Calculated properties

| Formula | Space group | System | Functional | Result |
|---|---|---|---|---|
| (Ga0.75B0.25)2Se3 | Cc, no. 9 | disordered solid solution | DFT-r2SCAN | mean nearest neighbour distances (Ga–Se) 2.43 Å; mean nearest neighbour distances (B–Se) 2.11 Å |
| BiFe0.5Al0.5O3 | R3c, no. 161 | disordered solid solution | r2SCAN+U | mean nearest neighbour distances (Fe–O) 2.03 Å; mean nearest neighbour distances (Al–O) 1.94 Å |
| Cu0.375Ag0.625AlSe2 | I-42d | random alloy | DFT-r2SCAN | mean nearest neighbour distances (Cu–Se) 2.45 Å; mean nearest neighbour distances (Ag–Se) 2.64 Å |
| AgAl0.125Ga0.875Se2 | I-42d, no. 122 | disordered solid solution | DFT-r2SCAN | mean nearest neighbour distances (Al–Se) 2.40 Å; mean nearest neighbour distances (Ga–Se) 2.42 Å |
| InGaSe (25% In) | P6_3/mmc, no. 194 | disordered solid solution | r2SCAN+rVV10 | mean nearest neighbour distances (In–In) 2.73 Å; mean nearest neighbour distances (In–Ga) 2.60 Å; mean nearest neighbour distances (In–Se) 2.63 Å; mean nearest neighbour distances (Ga–Ga) 2.45 Å; mean nearest neighbour distances (Ga–Se) 2.46 Å |
| Bi0.75Sb0.25O2 | C2/c, no. 15 | disordered solid solution | DFT-r2SCAN | mean nearest neighbour distances (Bi–O) 2.16 Å; mean nearest neighbour distances (Sb–O) 2.04 Å |
| InPAs (62.2% As) | F-43m, no. 216 | disordered solid solution | r2SCAN+rVV10 | mean nearest neighbour distances (In–P) 2.56 Å; mean nearest neighbour distances (In–As) 2.63 Å |
| Ti0.25Sc0.75B2 | P6/mmm, no. 191 | disordered solid solution | DFT-r2SCAN | mean nearest neighbour distances (Ti–B) 2.47 Å; mean nearest neighbour distances (Sc–B) 2.50 Å |
| Co2FeAl0.75Si0.25 | Fm-3m | random alloy | DFT-r2SCAN | mean nearest neighbour distances (Co–Al) 2.45 Å; mean nearest neighbour distances (Co–Si) 2.41 Å |
| GdV0.75Cr0.25O3 | Pnma | random alloy | r2SCAN+U | mean nearest neighbour distances (V–O) 2.02 Å; mean nearest neighbour distances (Cr–O) 2.00 Å |
| AlAs0.969N0.031 | F-43m | random alloy | DFT-r2SCAN | mean nearest neighbour distances (Al–As) 2.46 Å; mean nearest neighbour distances (Al–N) 2.01 Å |
| V0.762Ti0.238Te2 | C2/m, no. 12 | disordered solid solution | r2SCAN+rVV10 | mean nearest neighbour distances (V–Te) 2.72 Å; mean nearest neighbour distances (Ti–Te) 2.75 Å |
| BaMo0.1W0.9O4 | I4_1/a, no. 88 | disordered solid solution | DFT-r2SCAN | mean nearest neighbour distances (Mo–O) 1.77 Å; mean nearest neighbour distances (W–O) 1.78 Å |
| YSi0.75Co0.25 | Cmcm, no. 63 | disordered solid solution | DFT-r2SCAN | mean nearest neighbour distances (Si–Si) 2.46 Å; mean nearest neighbour distances (Si–Co) 2.43 Å; mean nearest neighbour distances (Co–Co) 2.25 Å |
| Sc0.25Mn0.75S | Fm-3m, no. 225 | disordered solid solution | DFT-r2SCAN | mean nearest neighbour distances (Sc–S) 2.61 Å; mean nearest neighbour distances (Mn–S) 2.59 Å |
| Ta0.5Y0.5B2 | P6/mmm, no. 191 | disordered solid solution | DFT-r2SCAN | mean nearest neighbour distances (Ta–B) 2.53 Å; mean nearest neighbour distances (Y–B) 2.58 Å |